DFT results

When Au2AsPO8 in P-4 is calculated with r2SCAN, the directionally averaged hole effective mass (harmonic mean) is 2.800 m0, the Hill-averaged shear modulus GH is 41.88 GPa, the Young's modulus E in the Hill approximation is 102.8 GPa, the E_mix (ref. AuAsO4 and AuPO4, both I-4) is 7.238 meV/atom, the Poisson's ratio (Hill) is 0.228 and the isotropic aggregate VP is 4.226 km s⁻¹.
We ran PET-OMat-S (machine-learned potential) on full-Heusler ZrCo2Ga in Fm-3m and found that its isotropic aggregate VP is 5.438 km s⁻¹, its polycrystalline transverse sound velocity is 2.877 km s⁻¹ and its ΘD (elastic) is 398.0 K.
When Sn2MgLa2 in P4/mbm is calculated with r2SCAN, the wavelength of the reflectance dip is 520 nm and the reflectance R(λ_dip) is 47 %.
We ran r²SCAN+rVV10 on Mg2Sr5Sb5F in Cmcm and found that its bulk/shear modulus ratio is 1.52, its longitudinal sound velocity vL is 4.03 km s⁻¹, its S-wave velocity VS is 2.39 km s⁻¹, its mean sound velocity vm is 2.64 km s⁻¹, its θD is 253 K and its minimum lattice thermal conductivity is 0.51 W/m·K.